DFT results

Within r2SCAN+rVV10, AgTiPS<sub>5</sub> (P-1) is found to have a pressure coefficient of the band gap dE_g/dP of -46.3 meV/GPa, a calculated band-gap deformation potential dE_g/d ln V of 0.87 eV, a calculated change in the smallest direct energy gap per unit volumetric strain of 0.72 eV and a hydrostatic bulk modulus of 18.9 GPa.
BaCa<sub>2</sub>Ti<sub>2</sub>H<sub>14</sub> (I4/mmm) (600 K) was studied in r²SCAN, where its Λ<sub>median</sub> of heat-carrying phonons equals 24 nm, its median v<sub>g</sub> (heat carriers) equals 2.9 km s⁻¹ and its median phonon scattering time for heat-carrying modes equals 8.5 ps.
Within r²SCAN, V2Zn3 (I4/mmm) is found to have a bulk modulus B<sub>0</sub> of 113 GPa.
TaMoO<sub>4</sub> (I4<sub>1</sub>md) was studied in HSE06, on the structure from r2SCAN+U, where its optical dielectric constant equals 5.66.